First-principles data

compound & symmetry & case & functional & remark & result & experiment \\
\hline
LiFeO2 & Pna21 & - & DFT-r2SCAN & - & Neel temperature 843 K; mean field temperature 1320 K; Curie Weiss temperature -1280 K; magnon bandwidth 150 meV; fastest magnon speed 46 km/s; slowest magnon speed 35 km/s & LiFeO2 (β (Q_II), tetragonal): Néel temperature 42 K \\
Cu[B(OH)$_{4}$]Cl & P4/n & - & DFT-r2SCAN & - & isochoric specific heat at 298 K 0.815 J/(g K) & - \\
P4/mmm Sr2Nb5O9(001) on F-43m BeSe(100) & - & - & r2SCAN+rVV10 & this method failed a lab check: work of separation & work of separation 1.06 J/m² & - \\
C$_{22}$H$_{26}$Br$_{2}$N$_{2}$O$_{2}$ & P$\bar{1}$ & - & r2SCAN+rVV10 & - & elastic constant (C44) 8.7 GPa; elastic constant (C55) 4.4 GPa; elastic constant (C66) 8.7 GPa; elastic constant (C14) 0.7 GPa; elastic constant (C15) -0.7 GPa; elastic constant (C16) -5.3 GPa & - \\
LaPtSi & I4$_{1}$md & - & DFT-r2SCAN & - & field gradient Vzz (La) 3.63 ×10²¹ V/m²; field gradient's asymmetry (La) 0.63; quadrupole coupling size (La) 18.1 MHz; highest NQR line (La) 3.71 MHz; field gradient Vzz (Si) 1.16 ×10²¹ V/m² & - \\
Cd$_{2}$GeSiP$_{4}$ & I$\bar{4}$ & 300 K & DFT-r2SCAN & - & cubic forces at classical thermal displacements percent of harmonic 17; four phonon percent of heat carrying phonons scattering 11; tunnelling percent of conductivity 0.00 & - \\
Ca$_{6}$Bi$_{2}$AsP & P2$_{1}$/c & Bi$_\text{As}$ & r2SCAN+rVV10 with HSE06 band edges & - & unpaired electrons (charge +1) 1; unpaired electrons (charge 0) 0.00 & - \\
Ta$_{2}$Cr$_{4}$Al$_{3}$C$_{3}$ & C2/c & - & DFT-r2SCAN & - & states at the Fermi level per eV per atom of its element (Ta 5d) 0.29; states at the Fermi level per eV per atom of its element (Cr 3d) 0.57; states at the Fermi level per eV per atom of its element (Al 3p) 0.059; states at the Fermi level per eV per atom of its element (C 2p) 0.034 & - \\